Simulation summary

Task: estimate the r2SCAN result for a RuO₂/GaAs(110) Schottky contact.
Answer: interfacial energy -2.04 J m-2

Task: estimate the HSE06 + SOC result for holes in CaSSeSn [Pmm2].
Answer: S (600 K, doping 1e+18 cm⁻³) 130 μV/K, S (600 K, doping 1e+19 cm⁻³) 166 μV/K and S (600 K, doping 1e+20 cm⁻³) 72 μV/K

Q: What does r2SCAN give for La4CuAu [Pnma]?
A: The nearest-neighbour La–Cu distance is 2.93 Å and the nearest-neighbour La–Au distance is 3.12 Å.

Task: estimate the r2SCAN result for Br₉Cs₃Fe₂ [R3̄c].
Answer: site magnetic moment (max.) 3.89 μB, μ_0M 0.00 T and lowest energy among non-FM spin configurations, referenced to FM -8 meV per magnetic atom